Simulation summary

Calculations on SrAl4 in I4/mmm with DFT (r2SCAN) yield a unit cell volume of 221.4 Å³, a number of atoms in the cell of 10 and a volume per atom of 22.14 Å³. Calculations on InAl2P3 in Pmn2_1 with GFN1-xTB (tight binding) yield a volume of the unit cell (Z = 2) of 276.1 Å³. With DFT (r2SCAN), we obtain for BaSr2Cu2Sc2O5Te2 in I4/mmm a conventional cell volume (28 atoms) of 491.4 Å³. With DFT (LDA), we obtain for V2CN in P4/mmm a unit-cell volume (4 atoms) of 33.89 Å³ and a volume per atom of 8.473 Å³.